DFT results

[r2SCAN] Cs2BaAs2O6 [C2/m, monoclinic]: first-neighbor distance r(As–O) = 1.69 Å, first-neighbor distance r(Ba–O) = 2.65 Å, first-neighbor distance r(Cs–O) = 3.19 Å
[r²SCAN+U] TlFeSbF6 [P1, triclinic]: first-neighbor distance r(Fe–F) = 1.91 Å, first-neighbor distance r(Sb–F) = 2.01 Å, first-neighbor distance r(Tl–F) = 2.60 Å